DFT results

1. KP2PdTl (space group Cmcm, no. 63): r2SCAN+rVV10 density 5.53 g/cm^3, cohesion energy 3.33 eV atom⁻¹
2. FRb (space group R3m, no. 160): r2SCAN+rVV10 density 4.00 g/cm^3, cohesion energy 3.75 eV atom⁻¹ [lab value: FRb (Fm-3m): cohesive energy = 717 kJ/mol (heats of formation); FRb (NaCl structure, Fm-3m): density = 3.844 g/cm³ (298 K, X-ray density, X-ray diffraction)]
3. KHg2 (space group Imma): r2SCAN density 7.68 g/cm^3, decomposition energy (negative if stable) -15 meV atom⁻¹, cohesion energy 0.89 eV atom⁻¹, density of states at the Fermi energy 0.54 per eV per atom [lab value: density = 7.95 g/cm³ (α, KHg2 type, orthorhombic)]
4. As2O6Sr (space group P-31m, no. 162): r2SCAN density 4.92 g/cm^3, decomposition energy (negative if stable) -100 meV atom⁻¹
5. MnFeNi2 (space group P4/mmm): r2SCAN density 8.04 g/cm^3, decomposition energy (negative if stable) 60 meV atom⁻¹, cohesion energy 4.44 eV atom⁻¹, density of states at the Fermi energy 0.70 per eV per atom
6. B4HfTa (space group Pmmm, no. 47): PBEsol density 11.91 g/cm^3, average nearest-neighbor distance ⟨d_NN⟩ 2.009 Å, average distance between Hf and its 12 nearest neighbours 2.461 Å, average distance between Ta and its 12 nearest neighbours 2.453 Å
7. Ti3Ni3BeSi2 (space group P-62m): r2SCAN density 5.69 g/cm^3, decomposition energy (negative if stable) 33 meV atom⁻¹, cohesion energy 5.26 eV atom⁻¹, density of states at the Fermi energy 0.73 per eV per atom
8. CdGa4SSb4 (space group R3m, no. 160): r2SCAN+rVV10 density 5.44 g/cm^3, decomposition energy (negative if stable) 8 meV atom⁻¹, cohesion energy 3.09 eV atom⁻¹
9. BC4Hf2Nb3 (space group Cmcm, no. 63): r2SCAN density 9.77 g/cm^3, decomposition energy (negative if stable) 24 meV atom⁻¹, cohesion energy 7.72 eV atom⁻¹, density of states at the Fermi energy 0.44 per eV per atom
10. Pt3Ga3Ge4 (space group Im-3m): r2SCAN density 10.52 g/cm^3, cohesion energy 4.46 eV atom⁻¹, density of states at the Fermi energy 0.246 per eV per atom
11. BaNi2P2 (space group I4/mmm): r2SCAN density 5.72 g/cm^3, decomposition energy (negative if stable) -5 meV atom⁻¹, cohesion energy 4.51 eV atom⁻¹, density of states at the Fermi energy 0.66 per eV per atom
12. FFeO (space group P-6m2, no. 187): r2SCAN+U density 4.08 g/cm^3, decomposition energy (negative if stable) 95 meV atom⁻¹ [lab value: FFeO (rutile, P42/mnm): density = 4.53 g/cm³ (directly observed density)]
13. Cl2H3P (space group R-3m, no. 166): r2SCAN+D4 density 1.58 g/cm^3, decomposition energy (negative if stable) 66 meV atom⁻¹
14. B2CPrRh6 (space group I4/mmm, no. 139): r2SCAN+rVV10 density 10.00 g/cm^3, density of states at the Fermi energy 0.945 per eV per atom
15. CdNa2Sn (space group P4/nmm, no. 129): r2SCAN+rVV10 density 4.74 g/cm^3, decomposition energy (negative if stable) 70 meV atom⁻¹, cohesion energy 1.96 eV atom⁻¹, density of states at the Fermi energy 0.18 per eV per atom
16. K4Ta3NbO12 (space group Im-3m): r2SCAN density 6.42 g/cm^3, decomposition energy (negative if stable) 3 meV atom⁻¹, cohesion energy 6.28 eV atom⁻¹
17. Cl6Cr2CsRb (space group P4/mmm, no. 123): r2SCAN+rVV10 density 3.62 g/cm^3, decomposition energy (negative if stable) 0 meV atom⁻¹, cohesion energy 3.57 eV atom⁻¹, density of states at the Fermi energy 0.18 per eV per atom
18. Hf2Ni2Sn (space group P42/mnm): PBE density 11.57 g/cm^3, decomposition energy (negative if stable) 13 meV atom⁻¹, cohesion energy 5.66 eV atom⁻¹, density of states at the Fermi energy 0.47 per eV per atom
19. Mg2SmTh (space group Fm-3m, no. 225): r2SCAN density 6.31 g/cm^3, decomposition energy (negative if stable) 80 meV atom⁻¹, density of states at the Fermi energy 0.94 per eV per atom
20. LaO3Sc (space group P-6m2, no. 187): PBEsol density 4.210 g/cm^3, average nearest-neighbor distance ⟨d_NN⟩ 2.210 Å, unit-cell parameter a 5.939 Å, lattice constant c 2.994 Å, ⟨d_NN⟩ (Sc site, 6-fold coordination) 2.164 Å [lab value: LaO3Sc (perovskite, Pnma): density = 5.786 g/cm³ (from unit-cell volume)]
21. O5Sc2Zr (space group Cmcm, no. 63): r2SCAN density 4.01 g/cm^3, decomposition energy (negative if stable) 20 meV atom⁻¹, cohesion energy 7.29 eV atom⁻¹
22. O6ReSr2Ti (space group I4/m, no. 87): r2SCAN+U density 6.85 g/cm^3, density of states at the Fermi energy 0.05 per eV per atom
23. N2Si (space group Pa-3, no. 205): r2SCAN density 4.26 g/cm^3, decomposition energy (negative if stable) 375 meV atom⁻¹, cohesion energy 5.37 eV atom⁻¹
24. CuPtO2 (space group Pmmm): PBE density 9.80 g/cm^3, cohesion energy 4.29 eV atom⁻¹, density of states at the Fermi energy 0.44 per eV per atom
25. Lu2O7Th2 (space group Fd-3m, no. 227): r2SCAN density 9.68 g/cm^3, decomposition energy (negative if stable) 138 meV atom⁻¹, cohesion energy 7.58 eV atom⁻¹
26. F7Mn3 (space group P-1, no. 2): r2SCAN+U density 3.92 g/cm^3, decomposition energy (negative if stable) 17 meV atom⁻¹
27. FeLiO2 (space group P-4m2, no. 115): r2SCAN+U density 3.62 g/cm^3 [lab value: FeLiO2 (cubic, Fm-3m): density = 4.368 g/cm³ (single crystal)]
28. MgMnFeOsO6 (space group R3): r2SCAN density 6.61 g/cm^3, decomposition energy (negative if stable) 84 meV atom⁻¹, cohesion energy 5.28 eV atom⁻¹
29. AgLiN2Sr2 (space group P4_2/mnm, no. 136): r2SCAN density 4.72 g/cm^3, decomposition energy (negative if stable) 17 meV atom⁻¹, cohesion energy 3.46 eV atom⁻¹
30. TiV3 (space group Fm-3m): PBE density 5.82 g/cm^3, decomposition energy (negative if stable) 74 meV atom⁻¹, cohesion energy 5.28 eV atom⁻¹, density of states at the Fermi energy 2.02 per eV per atom
31. Al2Mo3Ti3 (space group R32, no. 155): r2SCAN+rVV10 density 6.47 g/cm^3, decomposition energy (negative if stable) 57 meV atom⁻¹, cohesion energy 5.31 eV atom⁻¹, density of states at the Fermi energy 0.94 per eV per atom
32. B2MgO4 (space group I-4, no. 82): PBE density 3.07 g/cm^3, cohesion energy 6.28 eV atom⁻¹